Calculated properties

Q: What does a search for surface states (r2SCAN) give for RhSbSe (space group P213)?
A: The calculated surface Eg with a semi-local functional is 0.37 eV.